First-principles data

We ran DFT-HSE06 on the Al_Hf-La_Hf associate in ordered Hf0.5Zr0.5O2 (space group Pc) (ordered alloy) (remark: shallow levels aren't counted) and found that its lowest stable charge is -2 e.

We ran DFT-HSE06 on the La_Hf-Si_Hf associate in baddeleyite-type HfO2 (remark: some electrons of La_Hf–Si_Hf(-3) may be the host's own; shallow levels aren't counted) and found that its lowest stable charge is -3 e.

We ran DFT-HSE06 on the C_O-Zn_In associate in cubic In2O3 (remark: shallow levels aren't counted) and found that its lowest stable charge is 3 e.